{"compound": "Cs2Ag2TiS4", "space_group": "P42/mcm", "method": "rev-vdW-DF2", "unit cell volume [Å³]": 491.0, "number of formula units Z": 2}
{"compound": "Sc2HgS4", "space_group": "P-42m", "method": "PET-OMAD-S+D3(BJ) (machine-learned potential)", "unit cell volume [Å³]": 167.1, "number of atoms in the cell": 7}
{"compound": "CsSrP", "space_group": "P4/nmm", "method": "SCAN", "unit cell volume (6 atoms) [Å³]": 233.2}
{"compound": "Nb5Hf", "space_group": "P-3m1", "method": "r2SCAN+rVV10", "unit cell volume [Å³]": 111.1, "number of formula units Z": 1, "volume per atom [Å³]": 18.51}